With r2SCAN+U+rVV10, we obtain for Ag2MnCl6 in R-3 an average atomic basin volume of silver from Bader analysis of 19.8 Å3, an average atomic basin volume of manganese from Bader analysis of 8.5 Å3 and an average atomic basin volume of chlorine from Bader analysis of 24.5 Å3.
Calculations on CdNi2F6 in P42/mnm with r2SCAN+U yield an E_hull of 31 meV atom⁻¹ and a mass density of 5.11 g/cm³.
Calculations on Cu4TaNb3O12 in C2 with MACE-MPA-0 (machine-learned potential) yield a bulk modulus B of 59 GPa.
Calculations on LiLuP4O12 in C2/c with r²SCAN yield a ⟨q_Bader⟩(Li) of 0.91 e, a ⟨q_Bader⟩(Lu) of 2.38 e, a ⟨q_Bader⟩(P) of 3.89 e and a ⟨q_Bader⟩(O) of -1.57 e.
Calculations on LaFeIrGe2 in I-4m2 with r2SCAN + spin-orbit coupling yield a magnetocrystalline anisotropy K of 4.05 MJ/m³ and a MAE of 2.4 meV per magnetic atom.
Calculations on lead selenide (100) covered by magnesium fluoride (100) with r2SCAN+rVV10 yield a work of separation of 0.25 J m⁻², a smallest cross-interface atomic separation of 2.98 angstrom and an interfacial dipole of 0.04 eV.
Calculations on CeHS in P63/mmc with r²SCAN yield an electric field gradient V_zz at H of -0.42 ×10²¹ V/m², a quadrupole asymmetry parameter for hydrogen of 0.00, a H NQCC (absolute value) of 0.029 MHz, a H NQR frequency ν_NQR (highest line) of 0.022 MHz, an electric field gradient V_zz at S of 0.81 ×10²¹ V/m² and a quadrupole asymmetry parameter for sulfur of 0.28.
Calculations on AgSn4 in I4/mmm with vdW-DF3-opt1 (remark: doubtful) yield an electronic density of states near the Fermi level (within about 0.2 eV) of 0.494 states/eV per atom.
With r2SCAN+rVV10, we obtain for non-crystalline LaAlOxNy (La:Al = 61:39, O:N = 51:49) (remark: a learned potential made the glass) a ρ of 5.36 g/cm³.
With r²SCAN, we obtain for SrCuSi in P63/mmc a volume of 22.6 Å³/atom.
With HSE06 + spin-orbit coupling, we obtain for Al2SiO in I-42d a ratio of electrical conductivity to relaxation time at room temperature without doping of 9.8 ×10¹⁸ per Ω m s, a ratio of electrical conductivity to relaxation time at 600 K without doping of 13 ×10¹⁸ per Ω m s and a ratio of electrical conductivity to relaxation time at 900 K without doping of 17 ×10¹⁸ per Ω m s.
With r²SCAN, we obtain for SrRhV2O8 in P-3m1 a magnetic moment on the rhodium atom of 0.46 Bohr magnetons.
With r2SCAN+rVV10, we obtain for RbMgPuSe3 in Cmcm a maximum sphere-projected spin moment of 4.82 Bohr magnetons and an energy of the most stable non-altermagnetic spin configuration with respect to the most stable altermagnetic one of -3.1 meV per magnetic atom.
With r²SCAN, we obtain for CuPdTeO6 in C2/c a root-mean-square displacement of Cu along one axis at 0 K of 0.043 angstrom, a root-mean-square displacement of Pd along one axis at 0 K of 0.030 angstrom, a root-mean-square displacement of Te along one axis at 0 K of 0.029 angstrom and a root-mean-square displacement of O along one axis at 0 K of 0.053 angstrom.
With r2SCAN+U, we obtain for Mn2Cm3Sb3O14 in R-3m an electric field gradient V_zz at Sb of -14.4 ×10²¹ V/m², a quadrupole asymmetry parameter for antimony of 0.09, a Sb NQCC (absolute value) of 189 MHz and a Sb NQR frequency ν_NQR (highest line) of 56.7 MHz.
Calculations on electrons in Ca3GaAs3 in Pnma with r2SCAN + spin-orbit coupling (remark: The undoped crystal's own electrons and holes change the coefficient by 10 μV/K or more up to 10¹⁸ per cm³ at 900 K, and the second set's often at heavier doping and lower temperature too. Those values hang on the gap, and on giving electrons and holes the same relaxation time. r2SCAN usually makes a gap too narrow. HSE06 gives these bands a gap of 0.95 eV) yield a thermoelectric power at 600 K and a carrier density of 1e+18 cm⁻³ of -551 uV/K, a thermoelectric power at 600 K and a carrier density of 1e+19 cm⁻³ of -356 uV/K, a thermoelectric power at 600 K and a carrier density of 1e+20 cm⁻³ of -166 uV/K and a thermoelectric power at 600 K and a carrier density of 1e+21 cm⁻³ of -35 uV/K.